DFT results

CsMo3I3Cl4 [P-31c] by r²SCAN+U+rVV10 → bulk over shear modulus 2.06, longitudinal sound speed 2.16 km/s, transverse sound speed 1.17 km/s, mean sound speed 1.31 km/s, Debye temperature 121 K, minimum lattice thermal conductivity 0.24 W/(m K)
MnCrSe4 [P2/m] by r²SCAN+rVV10 → mean Bader basin volume (Mn) 10.2 Å³, mean Bader basin volume (Cr) 10.2 Å³, mean Bader basin volume (Se) 25.7 Å³